compound	symmetry	functional	volume of the conventional unit cell (Z = 4) [Å³]
SrCO3	#62	PBE	297.2